C₂₈H₂₆N₄S₄ (P1̄) was studied in r2SCAN+D3(BJ), where its cell volume V equals 629.2 Å³, its number of formula units Z equals 1 and its volume per atom equals 10.15 Å³. Within r2SCAN, SmOF (Pnma) is found to have a volume of the unit cell (12 atoms) of 158.6 Å³ and a volume per atom of 13.22 Å³. Within LDA, CaRh3Sn2 (P6/mmm) is found to have a cell volume V (Z = 1) of 113.0 Å³ and a volume per atom of 18.83 Å³. intermetallic K₂Pd₂Sn (P3̄m1) was studied in r2SCAN, where its cell volume equals 186.1 Å³ and its number of atoms in the cell equals 5. strontium hafnium selenide (SrHf₂₀Se₁₂) (P2₁/m) was studied in r2SCAN, where its volume of the unit cell (Z = 2) equals 1453 Å³ and its volume per atom equals 22.01 Å³. ScSbTe3 (P2/m) was studied in PET-OMAD-S+D3(BJ) (machine-learned potential), where its unit cell volume (10 atoms) equals 284.0 Å³. Within r2SCAN, SnGe5 (P21/m) is found to have a volume of the conventional unit cell (12 atoms) of 297.5 Å³. Within B3LYP, monoclinic As₂Te₃ (remark: it relaxed far from the starting structure) is found to have a cell volume (20 atoms) of 1255 Å³. Within r2SCAN+rVV10, Y2MgTe4 (Fd-3m) is found to have a unit cell volume of 1945 Å³ and a number of atoms in the cell of 56. Within LDA, palladium silicide (PdSi₂) (I4/mcm) is found to have a cell volume (12 atoms) of 174.0 Å³. Within PBE, Cs3BiSbBr9 (P3m1) is found to have a cell volume V of 581.3 Å³ and a number of formula units Z of 1. Within r2SCAN+rVV10, cesium niobium nitride (CsNbN₂) (I4̄2d) is found to have a conventional cell volume (16 atoms) of 333.3 Å³. potassium yttrium oxide (KYO₂) (P6₃/mmc) was studied in PBEsol, where its unit cell volume equals 125.7 Å³ and its number of formula units Z equals 2. intermetallic ZnAg (R3̄m) was studied in PET-OMat-S (machine-learned potential), where its conventional cell volume (hexagonal axes, Z = 3) equals 98.54 Å³. Within r2SCAN, lanthanum cobalt boride (La₂Co₅B₄) (Fmmm) is found to have a unit cell volume (44 atoms) of 529.3 Å³ and a volume per atom of 12.03 Å³. titanium iron silicide (TiFeSi) (Pnma) was studied in PBEsol, where its volume of the conventional unit cell equals 153.0 Å³ and its number of atoms in the cell equals 12.